Crystal & Symmetry & Theory & Result & measured \\
\hline
InMgCsF6 & Imma & r2SCAN & distance to the convex hull 0.0 meV/atom; cohesive energy of the solid 4.37 eV per atom; ρ_calc 4.23 g/cc & - \\
Hg5O4Cl2 & Ibam & r2SCAN & distance to the convex hull 0.0 meV/atom; cohesive energy of the solid 2.01 eV per atom; ρ_calc 8.93 g/cc; formation energy with SOC -0.527 eV per atom & density 9.5 g/cm³ (pinchite, natural mineral specimen, specific gravity) \\
SnMgLi2Br6 & R3 & r²SCAN+rVV10 & distance to the convex hull 45 meV/atom; cohesive energy of the solid 3.15 eV per atom; ρ_calc 4.04 g/cc; formation energy with SOC -1.407 eV per atom & - \\
monoclinic Al2Lu4O9 & - & r2SCAN & distance to the convex hull 41 meV/atom; cohesive energy of the solid 7.00 eV per atom; ρ_calc 7.70 g/cc & - \\